formula & space group & theory & color coordinate L* & redness (a*) & colour coordinate b* & CIE 1976 a,b chroma \\
\hline
tetragonal Zr$_{4}$InSi & P4/mcc, tetragonal & r2SCAN & 77 & 0.00 & 7 & 7 \\